DFT results

| Crystal | Space group | Theory | Result |
|---|---|---|---|
| In5N3As2 | #5 | HSE06 | volume 19.7 Å³/atom |
| SrHgNb2O7 | #74 | G0W0@r2SCAN, before the exciton | computed band gap by G0W0, before the exciton 4.05 eV |
| SrMgRh4 | #216 | r2SCAN | mean Bader charge (Sr) 1.27 e; mean Bader charge (Mg) 1.59 e; mean Bader charge (Rh) -0.71 e |
| Ni2RhSn | #12 | r2SCAN | site moments (Rh) 0.28 μB |